Simulation summary

Crystal, Space group, Theory, Remark, Result
CdZnSe2, P3m1, r2SCAN+rVV10, -, cell volume V 304.1 Å³; number of formula units Z 3
Y2Sc3GaN6, C2/m, PBE, -, cell volume V (24 atoms) 296.8 Å³
MgAg2In, Fm-3m, PBE, -, cell volume V (Z = 4) 310.2 Å³; volume per atom 19.39 Å³
VPd7, I4/mmm, r2SCAN, -, cell volume V 233.8 Å³; number of atoms in the cell 16; volume per atom 14.61 Å³
Y2Au4ZnIn, R-3m, r2SCAN, -, "cell volume V (hexagonal axes, Z = 3) 486.7 Å³; volume per atom 20.28 Å³"
ThRe3C2, P6/mmm, r2SCAN, -, cell volume V (6 atoms) 81.24 Å³; volume per atom 13.54 Å³
RuRhAs2, Pmn21, r2SCAN, -, cell volume V (8 atoms) 123.3 Å³
ScMnNiRh, Pmmm, HSE06, -, cell volume V (4 atoms) 60.01 Å³
Ni2Al, Pnma, EAM (force field), -, cell volume V (12 atoms) 151.4 Å³
Ti3Cu2In3, P-62m, r2SCAN, -, cell volume V 138.3 Å³; number of formula units Z 1
Hf6Cu7Zn16, Fm-3m, r2SCAN, -, cell volume V 1695 Å³; number of formula units Z 4
C10H6Se2, P-1, rVV10, -, cell volume V (36 atoms) 418.7 Å³
TlLiCa3O4, Cm, PBEsol, -, cell volume V (Z = 2) 287.2 Å³; volume per atom 15.96 Å³
In2SbTe, P4/mmm, r2SCAN+rVV10, -, cell volume V 114.0 Å³; number of atoms in the cell 4
Cu2C, P2_1/m, r2SCAN, -, cell volume V (Z = 2) 70.62 Å³
NaV4O8, Cm, r2SCAN, -, cell volume V 284.2 Å³; number of formula units Z 2; volume per atom 10.93 Å³
GaBPSb, I2_12_12_1, HSE06, -, cell volume V 301.2 Å³; number of formula units Z 4; volume per atom 18.83 Å³
MnS2, R-3m, r2SCAN+rVV10, -, cell volume V (hexagonal axes) 332.5 Å³; number of formula units Z 6
NaLiNi2O4, P-1, PET-OMat-S (machine-learned potential), -, cell volume V 76.06 Å³; number of formula units Z 1; volume per atom 9.507 Å³
FeCoNiPt, Pmmm, PET-OMat-S (machine-learned potential), -, cell volume V 49.57 Å³; number of formula units Z 1; volume per atom 12.39 Å³
KLi2BSe3, P2_1/m, PBE, -, cell volume V 401.5 Å³; number of atoms in the cell 14
InGa2AlAs4, Amm2, r2SCAN, -, cell volume V 386.5 Å³; number of formula units Z 2
NaAlSnO4, I-4, HSE06, -, cell volume V (Z = 2) 220.9 Å³
InSbS, Pnma, r2SCAN+rVV10, -, cell volume V (Z = 4) 340.1 Å³
chalcopyrite BeCN2, I-42d, PBEsol, -, cell volume V (16 atoms) 97.39 Å³
Ba2Sb2O7, C2/m, LDA, -, cell volume V 427.6 Å³; number of atoms in the cell 22
W2MoSnS8, P-6m2, rev-vdW-DF2, -, cell volume V 227.7 Å³; number of formula units Z 1
L12 VPd3, -, PBEsol, not the ground state, cell volume V (Z = 1) 56.65 Å³; volume per atom 14.16 Å³
Ni14CuZn5N4, P4/m, r2SCAN, -, cell volume V 251.5 Å³; number of atoms in the cell 24; volume per atom 10.48 Å³
CsNaMn2As2, P4/nmm, r2SCAN+rVV10, -, cell volume V 296.2 Å³; number of atoms in the cell 12
W2RuNi, P4/mmm, SCAN, -, cell volume V 54.80 Å³; number of atoms in the cell 4; volume per atom 13.70 Å³
MoRu, Pmma, HSE06, -, cell volume V 57.22 Å³; number of formula units Z 2; volume per atom 14.30 Å³